Computed values

MgPb₂SSe₂ (112̄0) surface [P3m1], 10.2 Å thick film by HSE06 => mean distance to the closest neighbouring atom 2.667 Å, film thickness (nucleus to nucleus) 9.507 Å, shortest interatomic distance d_min 2.447 Å